First-principles data

1. Co4Rh5Zn (P4/mmm, tetragonal), uniaxially strained by -1% along [100]: PBEsol+DMFT Sommerfeld coefficient 88.90 mJ/(mol K²)
2. TaNb2C (Cmmm): PBEsol+DMFT Sommerfeld coefficient 5.620 mJ/(mol K²)
3. Co4Ti3Al (Im-3m, cubic), lattice parameters set to Co4Ti3Fe values: PBEsol+DMFT Sommerfeld coefficient 44.304 mJ/(mol K²)
4. Zr2CoIn8 (P4/mmm): PBEsol+DMFT Sommerfeld coefficient 12.52 mJ/(mol K²)